Simulation summary

With r2SCAN+rVV10, we obtain for tetragonal Cs$_4$Sn$_3$Br$_{10}$ in I4/mmm a band centre from the valence band top (filled shells, Br 4p) of -3.62 eV.
With r2SCAN+rVV10, we obtain for ZnIn2S4 in P2/m a band centre from the valence band top (filled shells, S 3p) of -2.19 eV.
With r2SCAN+rVV10, we obtain for monoclinic Rb$_2$PbS$_2$ in P2$_1$/c a band centre from the valence band top (filled shells, S 3p) of -1.34 eV.
Calculations on trigonal nickel hexachlorostannate in P$\bar{3}$1c with r2SCAN+U+rVV10 yield a band centre from the valence band top (filled shells, Cl 3p) of -1.70 eV.
Calculations on CuAlI2Cl2 in C2 with r2SCAN+rVV10 yield a band centre from the valence band top (filled shells, Cl 3p) of -4.12 eV.
Calculations on monoclinic Li$_2$CdUSe$_4$ in P2/m with DFT-r2SCAN yield a band centre from the valence band top (filled shells, Se 4p) of -2.74 eV.
With r2SCAN+rVV10, we obtain for vacancy-ordered double perovskite Rb2TeCl6 in Fm-3m a band centre from the valence band top (filled shells, Cl 3p) of -2.23 eV.
With r2SCAN+U+rVV10, we obtain for tetragonal Tl$_3$CoCl$_5$ in I4/mcm a band centre from the valence band top (filled shells, Cl 3p) of -2.21 eV.
With r2SCAN+rVV10, we obtain for K3TaTeSe3 in R3m a band centre from the valence band top (filled shells, Te 5p) of -1.10 eV, an electrons per atom (filled shells, Se 4p) of 4.8 and a band centre from the valence band top (filled shells, Se 4p) of -1.51 eV.
With r2SCAN+rVV10, we obtain for LiBa3US6 (lithium barium uranium sulfide) in R-3c, No. 167 a band centre from the valence band top (filled shells, S 3p) of -1.92 eV.
With DFT-r2SCAN, we obtain for rhombohedral Ag$_3$Bi$_3$SnS$_8$ in R$\bar{3}$m a band centre from the valence band top (filled shells, Sn 5s) of -8.49 eV, an electrons per atom (filled shells, Sn 5p) of 2.0, an electrons per atom (filled shells, S 3p) of 4.7 and a band centre from the valence band top (filled shells, S 3p) of -3.14 eV.
With r2SCAN+rVV10, we obtain for Y2Te2Se in Ibam a band centre from the valence band top (filled shells, Se 4p) of -3.02 eV.
Calculations on monoclinic K$_2$PbSeS in P2$_1$/m with r2SCAN+rVV10 yield a band centre from the valence band top (filled shells, Se 4p) of -1.58 eV, an electrons per atom (filled shells, S 3p) of 5.1 and a band centre from the valence band top (filled shells, S 3p) of -1.51 eV.
Calculations on orthorhombic BaGeSe$_2$ in Pmc2$_1$ with r2SCAN+rVV10 yield a band centre from the valence band top (filled shells, Se 4p) of -1.93 eV.
Calculations on rhombohedral PaHTe$_2$ in R3m with r2SCAN+rVV10 yield a band centre from the valence band top (filled shells, Te 5s) of -9.95 eV, an electrons per atom (filled shells, Te 5p) of 4.0 and a band centre from the valence band top (filled shells, Te 5p) of -1.49 eV.
With r2SCAN+rVV10, we obtain for rhombohedral rubidium hexabromouranate(V) in R$\bar{3}$ a band centre from the valence band top (filled shells, Br 4p) of -1.72 eV.
Calculations on spinel Lu$_2$CdSe$_4$ with r2SCAN+rVV10 yield a band centre from the valence band top (filled shells, Se 4p) of -2.03 eV.
Calculations on monoclinic Rb$_2$Ag$_2$NpTe$_4$ in C2/m with r2SCAN+rVV10 yield a band centre from the valence band top (filled shells, Np 5f) of -1.22 eV, an electrons per atom (filled shells, Te 5s) of 1.7, a band centre from the valence band top (filled shells, Te 5s) of -10.63 eV, an electrons per atom (filled shells, Te 5p) of 4.7 and a band centre from the valence band top (filled shells, Te 5p) of -2.09 eV.
Calculations on orthorhombic Ba$_2$PbTe$_3$ in Immm with r2SCAN+rVV10 yield a band centre from the valence band top (filled shells, Te 5s) of -9.49 eV, an electrons per atom (filled shells, Te 5p) of 5.1 and a band centre from the valence band top (filled shells, Te 5p) of -0.98 eV.
Calculations on monoclinic Tl$_2$PmTbS$_4$ in P2/m with r2SCAN+rVV10 yield a band centre from the valence band top (filled shells, S 3p) of -2.53 eV.
Calculations on defect chalcopyrite cadmium indium telluride in I$\bar{4}$ with r2SCAN+rVV10 yield a band centre from the valence band top (filled shells, Te 5s) of -10.71 eV, an electrons per atom (filled shells, Te 5p) of 4.5 and a band centre from the valence band top (filled shells, Te 5p) of -2.07 eV.
With r2SCAN+rVV10, we obtain for defect chalcopyrite zinc gallium telluride in I$\bar{4}$ a band centre from the valence band top (filled shells, Te 5s) of -10.97 eV, an electrons per atom (filled shells, Te 5p) of 4.4 and a band centre from the valence band top (filled shells, Te 5p) of -2.44 eV.
With r2SCAN+U+rVV10, we obtain for CeMnI6 in P-31m a band centre from the valence band top (filled shells, I 5p) of -1.55 eV.
Calculations on Rb2AgScI6 in Fm-3m with r2SCAN+rVV10 yield a band centre from the valence band top (filled shells, I 5p) of -1.53 eV.